1. orthorhombic TiMn2Ga3 in #65: r2SCAN meta-GGA E_above_hull 17 meV/atom, cohesive energy 3.61 eV atom⁻¹, density of states at the Fermi level 0.30 per eV per atom, bare linear specific-heat coefficient γ_b 4.26 mJ/(mol K²), mass density 6.90 g/cm3
2. tetragonal La2Pt4ZnGa3 in #115: r2SCAN meta-GGA E_above_hull 3 meV/atom, cohesive energy 5.08 eV atom⁻¹, density of states at the Fermi level 0.76 per eV per atom, bare linear specific-heat coefficient γ_b 17.8 mJ/(mol K²), mass density 11.41 g/cm3, formation energy with SOC -1.011 eV atom⁻¹
3. orthorhombic Y4GaSnN in #63: r2SCAN meta-GGA E_above_hull 54 meV/atom, cohesive energy 4.97 eV atom⁻¹, density of states at the Fermi level 0.10 per eV per atom, bare linear specific-heat coefficient γ_b 1.68 mJ/(mol K²), mass density 5.44 g/cm3, formation energy with SOC -1.065 eV atom⁻¹
4. tetragonal YbF2 in #136: r2SCAN meta-GGA E_above_hull 102 meV/atom, cohesive energy 5.18 eV atom⁻¹, density of states at the Fermi level 0.84 per eV per atom, bare linear specific-heat coefficient γ_b 5.91 mJ/(mol K²), mass density 6.92 g/cm3, formation energy with SOC -3.896 eV atom⁻¹; vs experiment: YbF2 (Fm-3m): formation enthalpy = -4.09 eV/atom (298 K); YbF2 (cubic, Fm-3m): density = 7.985 g/cm³
5. tetragonal Sr2AgAu3Al4 in #115: r2SCAN meta-GGA E_above_hull 2 meV/atom, cohesive energy 3.71 eV atom⁻¹, density of states at the Fermi level 0.45 per eV per atom, bare linear specific-heat coefficient γ_b 10.5 mJ/(mol K²), mass density 7.65 g/cm3, formation energy with SOC -0.626 eV atom⁻¹
6. cubic SrNi4Sn12 in #204: r2SCAN meta-GGA E_above_hull 40 meV/atom, cohesive energy 3.67 eV atom⁻¹, density of states at the Fermi level 0.43 per eV per atom, bare linear specific-heat coefficient γ_b 17.3 mJ/(mol K²), mass density 7.42 g/cm3, formation energy with SOC -0.164 eV atom⁻¹
7. MnRh6In5 in Cmmm: r2SCAN meta-GGA E_above_hull 0.0 meV/atom, cohesive energy 4.52 eV atom⁻¹, density of states at the Fermi level 0.23 per eV per atom, bare linear specific-heat coefficient γ_b 6.6 mJ/(mol K²), mass density 10.74 g/cm3
8. Zr6FeIn2 in P-62m: r2SCAN meta-GGA E_above_hull 53 meV/atom, cohesive energy 5.08 eV atom⁻¹, density of states at the Fermi level 0.78 per eV per atom, bare linear specific-heat coefficient γ_b 16.56 mJ/(mol K²), mass density 7.08 g/cm3